First-principles data

DFT-r2SCAN run on Ca2GaF7 (Pnma) finished: CBM effective mass = 0.60 m₀